DFT results

PET-MAD-S 1.6 (machine-learned potential) gives SrTiZn6Ge3 in P-6, No. 174 a cell volume V (11 atoms) of 191.4 Å³.

r2SCAN meta-GGA predicts that PtCuPTe2 in Cmc21, No. 36 has a cell volume V of 432.1 Å³, a number of atoms in the cell of 20 and a volume per atom of 21.60 Å³.

r2SCAN meta-GGA predicts that MgTi3Co4 in R-3m, No. 166 has a cell volume V (hexagonal axes, Z = 3) of 317.3 Å³.

r²SCAN+rVV10 predicts that C18H12ClN2O2Rh in P-1 has a cell volume V (72 atoms) of 802.8 Å³.

r2SCAN meta-GGA predicts that Ca2MgAu2Al3 in Cm, No. 8 has a cell volume V of 336.5 Å³ and a number of formula units Z of 2.

r2SCAN meta-GGA predicts that niobia in C2/m, No. 12 has a cell volume V (Z = 2) of 187.2 Å³.

LAK predicts that Sc2AsTe in R-3m has a cell volume V (hexagonal axes, 12 atoms) of 285.3 Å³.

SevenNet-l3i5 (machine-learned potential) predicts that Sc2TiN3 in I4/mmm has a cell volume V (Z = 2) of 130.0 Å³.

HSE06+D3(BJ) predicts that NbTiPtSe6 in P3m1 has a cell volume V (Z = 1) of 183.0 Å³.

GGA-PBEsol predicts that Mg3SSe2 in Immm, No. 71 has a cell volume V of 231.0 Å³, a number of atoms in the cell of 12 and a volume per atom of 19.25 Å³.

HSE06 hybrid DFT predicts that Pb5Se4Te in C2/m, No. 12 has a cell volume V of 607.5 Å³ and a number of formula units Z of 2.

r²SCAN+rVV10 predicts that TaWSe4 in Pm has a cell volume V of 127.9 Å³ and a number of formula units Z of 1.

r²SCAN+U gives LiCuCrF6 in C2/c, No. 15 a cell volume V of 378.7 Å³ and a number of atoms in the cell of 36.

r2SCAN meta-GGA predicts that AgP in F-43m, No. 216 has a cell volume V of 174.4 Å³, a number of atoms in the cell of 8 and a volume per atom of 21.80 Å³.

r2SCAN meta-GGA predicts that ordered LaMg0.5Zn0.5 in P4/mmm, No. 123 has a cell volume V (4 atoms) of 114.8 Å³.

r2SCAN meta-GGA gives Sr2Mg2SiGe in Pmc21 a cell volume V of 306.3 Å³, a number of formula units Z of 2 and a volume per atom of 25.52 Å³.

r²SCAN+rVV10 predicts that Hf3O2S4 in Pnnm, No. 58 has a cell volume V (18 atoms) of 319.0 Å³ and a volume per atom of 17.72 Å³.

Stillinger-Weber (force field) gives zinc(II) sulfide in P63mc, No. 186 a cell volume V of 632.1 Å³ and a number of formula units Z of 16.

r2SCAN meta-GGA gives barium zinc fluoride in Cmc21, No. 36 a cell volume V of 355.7 Å³, a number of atoms in the cell of 24 and a volume per atom of 14.82 Å³.

r2SCAN meta-GGA gives Sr2Pd2ZnAl in Ibam, No. 72 a cell volume V of 577.0 Å³ and a number of atoms in the cell of 24.

GGA-PBEsol gives D022 tantalum trialuminide in I4/mmm, No. 139 a cell volume V of 124.8 Å³ and a number of atoms in the cell of 8.

r2SCAN meta-GGA predicts that In2CuTiS4 in Amm2, No. 38 has a cell volume V (Z = 2) of 375.2 Å³.

r2SCAN meta-GGA gives La2NiIr3 in R-3m, No. 166 a cell volume V (hexagonal axes, 18 atoms) of 329.6 Å³.

HSE06 hybrid DFT predicts that Ti2Au2NiCuZn2 in P-4m2 has a cell volume V of 117.4 Å³ and a number of formula units Z of 1.